According to PET-MAD-S 1.6 (machine-learned potential), rhombohedral O6SnTiZn2 [R3, no. 146] has a cell volume V (hexagonal axes, 30 atoms) of 322.0 Å³ and a volume per atom of 10.73 Å³.
At the r²SCAN+SOC level, tetragonal In4N2PSb [P-4m2, no. 115] shows a volume of the unit cell (Z = 1) of 176.3 Å³ and a volume per atom of 22.04 Å³.
At the DFT-PBEsol level, triclinic Ag6Cd2HgS6Se6Sn3 [P1, no. 1] shows a cell volume of 612.2 Å³ and a number of atoms in the cell of 24.
At the r²SCAN+D3(BJ) level, trigonal BiGaO6Se [P312, no. 149] shows a unit cell volume of 107.3 Å³ and a number of atoms in the cell of 9.
According to DFT-PBEsol, trigonal Co2SiSn2 [P-3m1, no. 164] has a cell volume V (5 atoms) of 84.40 Å³ and a volume per atom of 16.88 Å³.
At the r²SCAN+rVV10 level, rhombohedral Pb3S2Se3Sn2 [R3m, no. 160] shows a unit cell volume (hexagonal axes, 30 atoms) of 809.7 Å³ and a volume per atom of 26.99 Å³.
According to DFT (r2SCAN), tetragonal AlF4Tl [P4/mmm, no. 123] has a unit cell volume of 83.94 Å³ and a number of atoms in the cell of 6.
At the MS-PBEl level, orthorhombic Cu3Zn [Pmm2, no. 25] shows a volume of the unit cell (Z = 1) of 47.64 Å³.
According to r²SCAN+rVV10, InI3 [R-3] has a conventional cell volume (hexagonal axes) of 935.3 Å³ and a number of atoms in the cell of 24.
At the r²SCAN0 level, rhombohedral AsB4NP2 [R3m, no. 160] shows a unit-cell volume (hexagonal axes, Z = 3) of 254.9 Å³.
According to r²SCAN+rVV10, tetragonal BaO·2H2O [P4mm, no. 99] has a unit cell volume (Z = 1) of 72.96 Å³.
At the MACE-MPA-0 (machine-learned potential) level, monoclinic AuO2Sb [P21/m, no. 11] shows a volume of the conventional unit cell of 139.0 Å³ and a number of atoms in the cell of 8.
At the DFT-PBEsol level, cubic Cu4Mg4SbSn3 [P-43m, no. 215] shows a cell volume of 232.7 Å³ and a number of formula units Z of 1.
According to SevenNet-0 (machine-learned potential), Ti8Fe2ZnCd [I4/mmm] (remark: doubtful: it relaxed to a cell whose proportions differ from the given one's by over 8%) has a conventional cell volume of 382.2 Å³, a number of atoms in the cell of 24 and a volume per atom of 15.92 Å³.
At the DFT-PBEsol level, cubic BiNiZr [F-43m, no. 216] shows a conventional cell volume (Z = 4) of 237.7 Å³ and a volume per atom of 19.81 Å³.
At the rev-vdW-DF2 level, rhombohedral S3SiSn [R3c, no. 161] shows a volume of the conventional unit cell (hexagonal axes) of 793.8 Å³, a number of atoms in the cell of 30 and a volume per atom of 26.46 Å³.
According to DFT-PBEsol, cubic Fe2O6PbSn [Fm-3m, no. 225] has a cell volume V (40 atoms) of 439.6 Å³ and a volume per atom of 10.99 Å³.
According to DFT (LDA), tetragonal CuO [P42/mmc, no. 131] has a conventional cell volume (4 atoms) of 41.36 Å³ and a volume per atom of 10.34 Å³.
At the DFT (r2SCAN) level, cubic PtRe3 [Pm-3m, no. 221] shows a unit cell volume (Z = 1) of 58.73 Å³.
According to DFT (r2SCAN), orthorhombic B4Rh2Ta [Immm, no. 71] has a conventional cell volume of 132.4 Å³ and a number of atoms in the cell of 14.
According to DFT (r2SCAN), hexagonal AlBaGa [P-6m2, no. 187] has a unit cell volume of 89.99 Å³ and a number of formula units Z of 1.
At the SevenNet-0 (machine-learned potential) level, MgCo6Ge6 [P6/mmm] shows a volume of the conventional unit cell of 171.5 Å³ and a number of atoms in the cell of 13.
At the DFT-PBE level, InN shows a unit cell volume (4 atoms) of 64.47 Å³ and a volume per atom of 16.12 Å³.
According to rev-vdW-DF2, monoclinic In4S3Sc2Te5 [Pm, no. 6] has a conventional cell volume of 421.7 Å³, a number of formula units Z of 1 and a volume per atom of 30.12 Å³.
At the SCAN+rVV10 level, tetragonal BaMg4Pb2Si [P4/mmm, no. 123] shows a cell volume of 212.3 Å³, a number of formula units Z of 1 and a volume per atom of 26.54 Å³.
According to DFT (r2SCAN), monoclinic AgBiS2 [C2/c, no. 15] has a unit cell volume of 755.8 Å³ and a number of atoms in the cell of 32.
According to r²SCAN+rVV10, triclinic Mg4O18S5 [P-1, no. 2] has a unit cell volume of 613.4 Å³ and a number of atoms in the cell of 54.
According to PET-OMAD-S (machine-learned potential), hexagonal AgRbS4Y2 [P-6m2, no. 187] has a cell volume (Z = 1) of 187.8 Å³.
At the revPBE+D3 level, hexagonal AlN3Ti4 [P63/mmc, no. 194] shows a unit cell volume (Z = 2) of 173.1 Å³ and a volume per atom of 10.82 Å³.
According to PET-OMAD-S (machine-learned potential), orthorhombic Mo3Nb4Ru [Pmmm, no. 47] has a unit cell volume of 128.6 Å³ and a number of formula units Z of 1.
At the r²SCAN+rVV10 level, hexagonal Mn3SSe2 [P-62m, no. 189] shows a unit cell volume (Z = 2) of 222.4 Å³.
At the DFT-PBEsol level, monoclinic AsGa6P3Sb2 [Pm, no. 6] shows a unit cell volume of 277.2 Å³ and a number of atoms in the cell of 12.